Computed values

W₃VO₈ (Pmmn) was studied in r2SCAN, where its cell volume V equals 259.7 Å³ and its number of atoms in the cell equals 24. Within r2SCAN, Ru₆NiTa₅ (Immm) is found to have a cell volume V (Z = 2) of 365.0 Å³ and a volume per atom of 15.21 Å³. Within MACE-MPA-0 (machine-learned potential), NiCoRu (Pmm2) is found to have a cell volume V of 72.87 Å³ and a number of atoms in the cell of 6. Within PBEsol, Al₃Au₈Mg₄Si (Pm3̄m) is found to have a cell volume V of 263.8 Å³, a number of formula units Z of 1 and a volume per atom of 16.49 Å³. titanium trisulfide (P2₁/m) was studied in r2SCAN+D3(BJ), where its cell volume V equals 147.3 Å³ and its number of atoms in the cell equals 8. Within rVV10, Mo4S5Se2Te (Pm) is found to have a cell volume V of 244.0 Å³ and a number of formula units Z of 1. Within r2SCAN, V₂HfBaO₈ (P3̄m1) is found to have a cell volume V of 199.1 Å³ and a number of formula units Z of 1. Within PBEsol, Nb2B3 (Cmcm) is found to have a cell volume V of 198.4 Å³, a number of atoms in the cell of 20 and a volume per atom of 9.921 Å³.